Simulation summary

Crystal; Symmetry; Case; Method; Remark; Result
Si2CGe; P-4m2; Ga at the Si position, doped with 12.5% gallium; GGA-PBE; -; mean density of states in a window of roughly ±0.4 eV centred on E_F 0.163 states/eV per atom
Hf2TaNbTe8; C2/m; -; MS2; -; mean density of states in a window of roughly ±0.4 eV centred on E_F 0.517 states/eV per atom
CeC3O6H3; R3m; -; r²SCAN; doubtful; mean density of states in a window of roughly ±0.4 eV centred on E_F 0.221 states/eV per atom
TaTiAl2; P4/mmm; SL with (m, n) = (2, 2); PBE+SOC; -; mean density of states in a window of roughly ±0.4 eV centred on E_F 0.645 states/eV per atom
TaW3S2Se6; Pm; -0.75% [001] uniaxial strain; DFT-LDA; -; "mean density of states in a window of roughly ±0.4 eV centred on E_F 0.257 states/eV per atom; E(ε) − E(0) 0.292 meV per atom; σ (uniaxial, tension positive) -0.660 GPa"
CaBi2; Cmcm; -; GGA-PBEsol; -; mean density of states in a window of roughly ±0.4 eV centred on E_F 0.384 states/eV per atom
MoN; P63/mmc; neutral Mo monovacancy (site 1 of 2), 32-atom host supercell; RPBE; -; mean density of states in a window of roughly ±0.4 eV centred on E_F 0.377 states/eV per atom
Ta2Nb3TiC6; Pm; Cl at the C position (next to 1 Nb, 4 Ta and 1 Ti), doped with 16.7% chlorine; r²SCAN; -; mean density of states in a window of roughly ±0.4 eV centred on E_F 0.409 states/eV per atom
TiVSi4; C2; Zr at the Ti position, site fraction 1/6; DFT-LDA; -; mean density of states in a window of roughly ±0.4 eV centred on E_F 0.497 states/eV per atom
Au4Pb2As2PSb; Cm; -; GGA-PBE; -; mean density of states in a window of roughly ±0.4 eV centred on E_F 0.401 states/eV per atom
Ti2Sn; P63/mmc; In at the Sn position, doped with 25% indium; GGA-PBEsol; -; mean density of states in a window of roughly ±0.4 eV centred on E_F 0.942 states/eV per atom
CoRuAl2; P4/mmm; -; GGA-PBE; doubtful; mean density of states in a window of roughly ±0.4 eV centred on E_F 0.550 states/eV per atom